compound & space group & case & method & remark & E_f [eV/atom] \\
\hline
LuPdSn & #189 & - & DFT (r2SCAN) & - & -0.92 \\
Sc₀.₆₅In₀.₃₅NbO₄ & #13 & random alloy & DFT (r2SCAN) & - & -3.06 \\
Ag₃Ba₂InSn₄ & #115 & - & DFT (r2SCAN) & - & -0.45 \\
TaVW2 & Imm2 & - & DFT (r2SCAN) & - & -0.06 \\
Be₂F₈KV & #148 & - & r²SCAN+U & - & -3.35 \\
FeSnU & #189 & - & mBEEF & doubtful: it includes the strain energy of another functional's geometry & 0.09 \\
CaMn₂O₄ & #57 & - & r²SCAN+U & - & -2.47 \\
BaO₂Pb₂Te & #11 & - & r²SCAN+rVV10 & - & -1.62 \\
Ge₂In₄La₂Rh & #139 & - & rMS-RPBEl & doubtful: it includes the strain energy of another functional's geometry & -0.61 \\
Al₃CNP₂Si & #1 & - & DFT (PBEsol) & - & -0.40 \\
ScCuGa & P-6m2 & - & DFT (r2SCAN) & - & -0.54 \\
Ag₄GaLa & #216 & - & DFT (r2SCAN) & - & -0.20 \\
Y4Ag3In & R-3m & - & DFT (r2SCAN) & - & -0.40 \\
Cr₂MgTe₅Zr & #156 & - & r²SCAN+rVV10 & - & -0.72 \\
Ag₆F₁₂Ta & #148 & - & DFT (r2SCAN) & - & -1.91 \\
Ba3Bi2O5Se & P4/mmm & - & SevenNet-0 (machine-learned potential) & - & -1.89 \\
PmTb4N5 & I4/m & - & DFT (r2SCAN) & - & -1.88 \\
Bi₂Hf₃Te₂ & #12 & - & r²SCAN+rVV10 & - & -0.51 \\
Hf₃TaZn₂ & #123 & - & DFT (r2SCAN) & - & -0.13 \\
BaGa₂NiRh & #119 & - & DFT (r2SCAN) & - & -0.52 \\
manganese selenate (MnSeO₄) & #63 & - & r²SCAN+U & - & -1.31 \\
Cd₄Se₅Sn & #139 & - & DFT (PBEsol) & - & -0.46 \\
BeMg₂Se₂Te & #156 & - & MACE-MPA-0 (machine-learned potential) & - & -0.96 \\
guanidinium tribromocadmate (CdCN₃H₆Br₃) & #15 & - & r²SCAN+rVV10 & - & -0.56 \\